DFT results

r2SCAN predicts that a neutral missing Sb atom in 6H-ZnBa3Sb2O9 (in the antimony-rich limit) has a ΔE_f without atomic relaxation of 12.18 eV and a change in total magnetization of 1 μB.
r2SCAN predicts that a neutral missing Si atom in Mg2Sr11Si10 (C2/m, #12) (4i site at (0.24, 0, 0.25), Si-rich conditions) has a ΔE_f without atomic relaxation of 2.24 eV and a change in total magnetization of 0.1 μB.
r2SCAN gives a neutral missing Mn atom in PdMnGe (P-62m, #189) (in the manganese-rich limit) a ΔE_f without atomic relaxation of 1.28 eV and a change in total magnetization of -2.7 μB.
r2SCAN gives a neutral O vacancy in ZnInGaO4 (R3m) (site 3a at 0 0 0.36, O-rich) a ΔE_f without atomic relaxation of 4.88 eV and a change in total magnetization of 0.0 μB.
r2SCAN gives a neutral Ni vacancy in SrNiIn4 (Cmcm) (Ni-rich) a ΔE_f without atomic relaxation of 0.79 eV and a change in total magnetization of 0.0 μB.
r2SCAN predicts that a neutral missing Mg atom in Al2MgSi2 (P-3m1, #164) (in the magnesium-rich limit) has a ΔE_f without atomic relaxation of 1.41 eV.
r2SCAN gives a neutral missing S atom in AlMg2AgS4 (I-42m, #121) (in the sulfur-rich limit) a ΔE_f without atomic relaxation of 4.73 eV and a change in total magnetization of 0.0 μB.
r2SCAN gives a neutral S vacancy in TiS (P-6m2) (S-rich) a ΔE_f without atomic relaxation of 4.84 eV and a change in total magnetization of 0.0 μB.
r2SCAN gives a neutral Cu vacancy in CaCu3Ru4O12 (Im-3) (Cu-rich) a ΔE_f without atomic relaxation of 1.88 eV and a change in total magnetization of 3 μB.
r2SCAN gives a neutral missing Sc atom in ScB4 (P4/mbm, #127) (in the scandium-rich limit) a ΔE_f without atomic relaxation of 4.17 eV and a change in total magnetization of 0.0 μB.
r²SCAN+rVV10 gives a neutral missing Mo atom in molybdenum sulfoselenide (MoSeS) (P-6m2, #187) (1d site at (1/3, 2/3, 0.5), Mo-rich limit) a ΔE_f without atomic relaxation of 6.29 eV and a change in total magnetization of 4 μB.
r2SCAN gives a neutral O vacancy in ZnSO4 (Pnma) (site 8d at 0.12 0.07 0.33, O-rich) a ΔE_f without atomic relaxation of 3.33 eV and a change in total magnetization of 0.0 μB.
r2SCAN gives a neutral Pd vacancy in SrPd2P4 (Fddd) (Pd-rich) a ΔE_f without atomic relaxation of 1.48 eV and a change in total magnetization of 0.0 μB.
r²SCAN+rVV10 predicts that a neutral missing Zr atom in Zr5Te6 (P-3m1, #164) (6g site at (0.3, 0, 0), under Zr-rich conditions) has a ΔE_f without atomic relaxation of 1.63 eV and a change in total magnetization of 0.0 μB.
r2SCAN predicts that a neutral missing O atom in orthorhombic lanthanum dititanate (Cmc21, #36) (4a site (0, 0.38, 0.81), O-rich conditions) has a ΔE_f without atomic relaxation of 6.45 eV and a change in total magnetization of 1.8 μB.
r2SCAN gives a neutral missing P atom in CoZr2P (P21/m, #11) (in the phosphorus-rich limit) a ΔE_f without atomic relaxation of 4.57 eV and a change in total magnetization of 0.1 μB.
r2SCAN gives a neutral missing Ge atom in Al2LaGe2 (P-3m1, #164) (in the germanium-rich limit) (remark: ends as Al on Ge's site beside a vacancy of Al) a ΔE_f without atomic relaxation of 2.64 eV.
r2SCAN predicts that a neutral Co vacancy in Co3NiSi8 (Pm-3m) (Co-rich) has a ΔE_f without atomic relaxation of 2.66 eV and a change in total magnetization of 0.0 μB.
r²SCAN+rVV10 predicts that a neutral missing O atom in Bi2Sr5O2 (P4/mmm, #123) (in the oxygen-rich limit) has a ΔE_f without atomic relaxation of 6.77 eV.
r2SCAN gives a neutral missing Sn atom in Sn4Ni3 (R-3m, #166) (6c position, (x, y, z) = (0, 0, 0.2), tin-rich environment) a ΔE_f without atomic relaxation of 1.82 eV and a change in total magnetization of 0.0 μB.
r²SCAN+rVV10 predicts that a neutral missing Ga atom in AlGa3Sb4 (P-43m, #215) (in the gallium-rich limit) has a ΔE_f without atomic relaxation of 2.88 eV.
r2SCAN gives a neutral missing O atom in PbLiP3O9 (P-1, #2) (2i site at (0.43, 0.43, 0.84), O-rich conditions) a ΔE_f without atomic relaxation of 4.56 eV and a change in total magnetization of 0.0 μB.
r2SCAN gives a neutral missing vanadium atom in V3Te4 (C2/m, #12) (2a site (0, 0, 0), V-rich conditions) a ΔE_f without atomic relaxation of 1.31 eV and a change in total magnetization of -4.9 μB.